Simulation summary

crystal; space group; functional; result
La2MgNi4Sb3; No. 115; DFT-r2SCAN; product of resistivity and electron mean free path along the least favourable axis 30.5 ×10⁻¹⁶ Ω m²
VGaAl; Cmmm; DFT-r2SCAN; product of resistivity and electron mean free path along the least favourable axis 87.9 ×10⁻¹⁶ Ω m²
Ti2NbIr; No. 40; DFT-r2SCAN; product of resistivity and electron mean free path along the least favourable axis 16.4 ×10⁻¹⁶ Ω m²
MnCo4Ga5; No. 123; DFT-r2SCAN; product of resistivity and electron mean free path along the least favourable axis 42.6 ×10⁻¹⁶ Ω m²
ZrTi2Zn9; R-3m; DFT-r2SCAN; product of resistivity and electron mean free path along the least favourable axis 27.1 ×10⁻¹⁶ Ω m²
Hf2IrAu3; No. 99; DFT-r2SCAN; product of resistivity and electron mean free path along the least favourable axis 39.0 ×10⁻¹⁶ Ω m²
Ti8GaSb2; No. 12; DFT-r2SCAN; product of resistivity and electron mean free path along the least favourable axis 54.0 ×10⁻¹⁶ Ω m²
Ba4AuN; Cmcm; DFT-r2SCAN; product of resistivity and electron mean free path along the least favourable axis 60.3 ×10⁻¹⁶ Ω m²
LaNiRhSbP; P4/nmm; DFT-r2SCAN; product of resistivity and electron mean free path along the least favourable axis 58.2 ×10⁻¹⁶ Ω m²
ScCrAs2; No. 166; DFT-r2SCAN; "product of resistivity and electron mean free path along the least favourable axis 47.6 ×10⁻¹⁶ Ω m²; current spin polarisation P -17 %"
Sc2IrCuGa4; No. 38; DFT-r2SCAN; product of resistivity and electron mean free path along the least favourable axis 29.2 ×10⁻¹⁶ Ω m²
Ca2Pt4AlSn3; No. 115; DFT-r2SCAN; product of resistivity and electron mean free path along the least favourable axis 45.0 ×10⁻¹⁶ Ω m²
Sc5MgIn2; No. 38; DFT-r2SCAN; "product of resistivity and electron mean free path along the least favourable axis 39.7 ×10⁻¹⁶ Ω m²; current spin polarisation P 6 %"
ZrTi4S8; No. 166; DFT-r2SCAN; "product of resistivity and electron mean free path along the least favourable axis 40.6 ×10⁻¹⁶ Ω m²; current spin polarisation P -22 %"
Co14NiPd; No. 38; DFT-r2SCAN; "product of resistivity and electron mean free path along the least favourable axis 9.58 ×10⁻¹⁶ Ω m²; current spin polarisation P 71 %"
Ca3NiP4; Immm; DFT-r2SCAN; product of resistivity and electron mean free path along the least favourable axis 198 ×10⁻¹⁶ Ω m²